[the study of adsorption in HSE06 (starting from r2SCAN+rVV10's structures)] terbium telluride (Tb2Te3) (Fddd), (001) surface: HSE06-calculated sulfur adsorption energy ΔE_S = -0.13 eV